DFT results

## Ti-Fe-Co compound Ti3FeCo2 in P-3m1
r2SCAN results
net moment: 1.83 μB per formula unit

## calcium manganese sulfide CaMn2S3 in P-3m1
LDA results
remark: another spin order may be lower
total magnetic moment: 9.07 μB/formula unit

## TiOF2 in P4/mbm
r2SCAN+rVV10 results
net magnetic moment: 0.00 μB per formula unit

## KNaGa2Ti4O12 in P21/m
r2SCAN results
total magnetic moment: 0.00 μB per formula unit

## Ge2Se5 in P21/c
r2SCAN+rVV10 results
net moment: 0.00 μB per formula unit

## NaSrGeRuO6 in P4/nmm
r2SCAN results
net magnetic moment per formula unit: 0.00 μB

## uranium nickel antimonide U3Ni3Sb4 in I-43d
r2SCAN results
total magnetic moment per formula unit: 6.0 μB

## C15 YFe2 in Fd-3m
r2SCAN results
net magnetic moment: 3.70 μB per formula unit

## copper titanium selenide Cu2TiSe3 in Pmmn
r2SCAN+rVV10 results
magnetic moment per formula unit: 0.00 μB

## lanthanum iron nickel oxide La2FeNiO6 in R-3
r2SCAN results
remark: doubtful: the run may have ended in a false, metastable or unconverged electronic or spin state
net moment per formula unit: 4.0 μB

## beryllium tungsten nitride Be3WN4 in P-3m1
r2SCAN results
total spin moment: 0.00 μB per formula unit

## potassium silver gallium sulfide K4AgGaS4 in I222
r2SCAN results
net moment per formula unit: 0.00 μB

## lanthanum silver selenide LaAgSe in Pnma
r2SCAN results
magnetic moment: 0.00 μB per formula unit

## HfFeBC in P4/nmm
GAM results
remark: not the ground state
magnetic moment: 1.74 μB per formula unit

## Sc2SBr2 in R-3m
optB86b-vdW results
magnetic moment: 0.00 μB per formula unit

## CuAl2-type FeGe2
revPBE results
remark: in its own antiferromagnetic order
net moment: 0.00 μB/formula unit

## lithium iron arsenide LiFe2As2 in P21
r2SCAN results
net moment: 0.00 μB per formula unit

## CaFeSi2O6 in C2/c
r2SCAN+D4 results
remark: in its own antiferromagnetic order
magnetic moment: 0.00 μB/formula unit

## Ca2Fe2O5 in I-42m
r2SCAN+U+rVV10 results
net moment: 0.00 μB/formula unit

## tungsten rhenium carbide WRe3C2 in P63/mmc
r2SCAN results
magnetic moment: 0.00 μB per formula unit

## sodium calcium iridium oxide NaCa3IrO6 in R-3c
r2SCAN results
magnetic moment per formula unit: 0.00 μB

## AlGe3N5 in P21
HSE06 results
magnetic moment: 0.00 μB/formula unit

## potassium neptunium tin chloride KNpSnCl6 in P-31c
r2SCAN+U results
magnetic moment per formula unit: 4.00 μB

## calcium copper oxide Ca2Cu3O5 in Immm
r2SCAN results
total magnetic moment per formula unit: 0.00 μB